DFT results

With PET-OMAD-S (machine-learned potential), we obtain for Ge3SiO8 [C2/m] a volume of the unit cell (24 atoms) of 216.2 Å³.
Calculations on the tantalum vanadium molybdenum oxide TaVMoO8 [Cm, monoclinic] with PET-OMat-S (machine-learned potential) yield a volume of the unit cell (22 atoms) of 302.7 Å³.
With RPBE, we obtain for melilite-type Sr2MgSi2O7 a volume of the unit cell of 354.0 Å³ and a number of atoms in the cell of 24.
With r2SCAN, we obtain for SnGeAs2 [I-42d, tetragonal] (remark: doubtful: it relaxed to a cell whose proportions differ from the given one's by over 8%) a volume of the unit cell of 410.2 Å³ and a number of atoms in the cell of 16.
With PBEsol, we obtain for Ti2Pd5 intermetallic [C2/c, monoclinic] a volume of the unit cell of 413.7 Å³ and a number of formula units Z of 4.
Calculations on the manganese zirconium iodide MnZrI6 [P-31c, trigonal] with r2SCAN+U+rVV10 yield a volume of the unit cell of 603.7 Å³, a number of formula units Z of 2 and a volume per atom of 37.73 Å³.
Calculations on HoAu2 intermetallic [I4/mmm, tetragonal] with r2SCAN0 yield a volume of the unit cell (6 atoms) of 121.6 Å³.
Calculations on Y2ZnGa intermetallic [Immm, orthorhombic] with SG4 yield a volume of the unit cell of 175.3 Å³ and a number of atoms in the cell of 8.
With r2SCAN+D3, we obtain for tetragonal Mo5Si3 [I4/mcm] a volume of the unit cell of 448.6 Å³, a number of atoms in the cell of 32 and a volume per atom of 14.02 Å³.
With r2SCAN, we obtain for Sc8PtIn23 [P4/mmm] a volume of the unit cell (32 atoms) of 708.2 Å³.
Calculations on L12 TiPd3 with r2SCAN yield a volume of the unit cell (4 atoms) of 59.00 Å³.
Calculations on Sr4PbTe3Se2 [Cm] with r2SCAN yield a volume of the unit cell (Z = 2) of 691.4 Å³ and a volume per atom of 34.57 Å³.
With r2SCAN+rVV10, we obtain for the zirconium tin sulfide ZrSnS3 [Pnma, orthorhombic] a volume of the unit cell (Z = 4) of 479.6 Å³.
With MACE-MPA-0 (machine-learned potential), we obtain for Sr3Zr2HfO9 [P-3m1] a volume of the unit cell of 218.7 Å³, a number of atoms in the cell of 15 and a volume per atom of 14.58 Å³.
With PET-OMAD-S (machine-learned potential), we obtain for BeAg2PbS4 [I-4] a volume of the unit cell of 339.7 Å³, a number of atoms in the cell of 16 and a volume per atom of 21.23 Å³.
With HISS, we obtain for Zr3O [R-3c] a volume of the unit cell (hexagonal axes) of 428.2 Å³ and a number of formula units Z of 6.